Calculated properties

crystal; space group; functional; cell volume V [Å³]; number of atoms in the cell; volume per atom [Å³]
Ba1 Ca1 O4 V1; I4mm, tetragonal; LDA; 181.5; 14; 12.96